According to PBEsol+DMFT, WMo2S2Te4 in P3m1 (-1% uniaxial strain along [11-20]) has an electronic specific heat coefficient Cel/T of 1.359 mJ/(mol K²).
According to PBEsol+DMFT, CaPd2GeAs in Fmm2 has an electronic specific heat coefficient Cel/T of 4.575 mJ/(mol K²).
According to PBEsol+DMFT, HfV3P2 in I4mm has an electronic specific heat coefficient Cel/T of 15.858 mJ/(mol K²).
According to DFT (r2SCAN), Mn3CoPt12 in P4/mmm has an E_above_hull of 3 meV/atom, a cohesive energy (E_coh) of 5.58 eV/atom, a density of states at the Fermi energy of 0.76 per eV per atom, a band-structure Sommerfeld coefficient γ_band of 28.6 mJ/(mol K²), a crystallographic density Dx of 17.94 g/cm^3 and an E_form (SOC) of -0.394 eV/atom.
According to PBEsol+DMFT, CoMn7 in Fm-3m (in the unit cell of CoNi7) has an electronic specific heat coefficient Cel/T of 54.904 mJ/(mol K²).
According to r2SCAN+rVV10, Rb3Np2HfS6 in C2/m has an E_above_hull of 38 meV/atom, a cohesive energy (E_coh) of 4.94 eV/atom, a density of states at the Fermi energy of 0.34 per eV per atom, a band-structure Sommerfeld coefficient γ_band of 9.7 mJ/(mol K²), a crystallographic density Dx of 5.77 g/cm^3 and an E_form (SOC) of -1.763 eV/atom.
According to PBEsol+DMFT, Ta2VCN2 in Cm has an electronic specific heat coefficient Cel/T of 8.910 mJ/(mol K²).
At the PBEsol+DMFT level, Ni3Co3Ga2 in Pmmm (ε_biax = +2.4% in the (001) plane) shows an electronic specific heat coefficient Cel/T of 108.16 mJ/(mol K²).
At the r2SCAN+rVV10 level, Y2InS in R-3m shows an E_above_hull of 33 meV/atom, a cohesive energy (E_coh) of 5.04 eV/atom, a density of states at the Fermi energy of 0.46 per eV per atom, a band-structure Sommerfeld coefficient γ_band of 4.36 mJ/(mol K²) and a crystallographic density Dx of 5.44 g/cm^3.
At the DFT (r2SCAN) level, Sr2Zn2In in Cmmm shows an E_above_hull of 27 meV/atom, a cohesive energy (E_coh) of 2.13 eV/atom, a density of states at the Fermi energy of 0.49 per eV per atom, a band-structure Sommerfeld coefficient γ_band of 5.80 mJ/(mol K²) and a crystallographic density Dx of 4.97 g/cm^3.
According to DFT (r2SCAN), BaSc3(BO3)4 in R32 has a phonon contribution to the entropy (T = 50 K) of 20 J/(mol K), a phonon contribution to the entropy (T = 100 K) of 80 J/(mol K), a phonon contribution to the entropy (T = 200 K) of 218 J/(mol K), a phonon contribution to the entropy (T = 298 K) of 336 J/(mol K), a phonon contribution to the entropy (T = 600 K) of 604 J/(mol K) and a phonon contribution to the entropy (T = 1000 K) of 836 J/(mol K).
At the PBEsol+DMFT level, a thin (110)-oriented layer of Zr3Fe2Rh (approximately 9 Å thick, {110} in cubic notation, with ruthenium replacing the outermost iron) shows an electronic specific heat coefficient Cel/T of 12.108 mJ/(mol K²).